[r²SCAN+U+rVV10] WSiO5 (#85): unit cell volume = 162.4 Å³, number of formula units Z = 2, volume per atom = 11.60 Å³
[r2SCAN] Th21As4O36 (#174): unit cell volume = 955.9 Å³, number of atoms in the cell = 61, volume per atom = 15.67 Å³
[PET-OMAD-S (machine-learned potential)] ordered Zn0.25Hg0.75Se (#215): unit cell volume (8 atoms) = 216.2 Å³
[r2SCAN] Ti4AgSi4 (C2/m): unit cell volume = 274.3 Å³, number of formula units Z = 2
[PET-OMat-S (machine-learned potential)] In6N5P (#156): unit cell volume (12 atoms) = 210.6 Å³
[PET-OMat-S (machine-learned potential)] HfZrC2 (Fd-3m): unit cell volume = 818.7 Å³, number of formula units Z = 16
[PBEsol] MnTe (R-3m): unit cell volume (hexagonal axes, 6 atoms) = 136.1 Å³
[r2SCAN] Sc2In2N (R-3m): unit cell volume (hexagonal axes) = 284.8 Å³, number of atoms in the cell = 15
[r²SCAN+D3(BJ)] KInAs (#2): unit cell volume = 182.3 Å³, number of atoms in the cell = 6
[PBEsol] Si2GeSn (#156): unit cell volume = 95.65 Å³, number of formula units Z = 1
[AM05] Zn2SeTe (#156): unit cell volume = 104.9 Å³, number of formula units Z = 1, volume per atom = 26.22 Å³
[r2SCAN] BaTaNbO6 (#149): unit cell volume = 140.8 Å³, number of atoms in the cell = 9
[r2SCAN] Li2MnC (#191): unit cell volume (Z = 1) = 49.60 Å³
[PBEsol] LuCu2Si2 (#139): unit cell volume (10 atoms) = 147.7 Å³
[r2SCAN] Co4RhGa8 (#123): unit cell volume (13 atoms) = 183.0 Å³
[N12] Sc2VZnN (P4/mmm): unit cell volume = 74.18 Å³, number of atoms in the cell = 5
[PET-OMat-S (machine-learned potential)] Ti3Ru3Ni2Al2 (#38): unit cell volume (20 atoms) = 274.8 Å³, volume per atom = 13.74 Å³
[r²SCAN+U] NiVO4 (#63): unit cell volume (24 atoms) = 267.8 Å³
[vdW-DF-C09] Cd2SO (P4/mmm): unit cell volume (4 atoms) = 66.22 Å³
[PBE] FeAl (Pm-3m): unit cell volume (Z = 1) = 23.73 Å³, volume per atom = 11.87 Å³
[r2SCAN] Sr2Pd4GeSb3 (#115): unit cell volume = 225.3 Å³, number of atoms in the cell = 10, volume per atom = 22.53 Å³
[TM] Au2In2SnSb (#115): unit cell volume (Z = 1) = 145.0 Å³
[MACE-MPA-0 (machine-learned potential)] monoclinic GaAlO3 (C2/m): unit cell volume (Z = 4) = 207.9 Å³, volume per atom = 10.39 Å³
[PBEsol] Mg2InBi (#59): unit cell volume (8 atoms) = 197.9 Å³
[HSE06] BaSrCaRuO6 (#216) (remark: not the ground state): unit cell volume (Z = 4) = 562.2 Å³
[r²SCAN+rVV10] Ba3PdSb2 (Pnma): unit cell volume = 859.4 Å³, number of atoms in the cell = 24
[r2SCAN] AgCuScAlS4 (#82): unit cell volume (16 atoms) = 335.2 Å³
[SevenNet-l3i5 (machine-learned potential)] CaNi2P4 (#70): unit cell volume (56 atoms) = 916.8 Å³
[HISS] WFeIr6 (P4/mmm): unit cell volume (8 atoms) = 111.4 Å³
[HSE06] Pb4MgS5 (#166): unit cell volume (hexagonal axes, 30 atoms) = 741.8 Å³
[MACE-MPA-0 (machine-learned potential)] BPO4 (#1): unit cell volume = 193.9 Å³, number of atoms in the cell = 18
[PBEsol] monoclinic ZrO2 (#14): unit cell volume = 139.6 Å³, number of formula units Z = 4, volume per atom = 11.63 Å³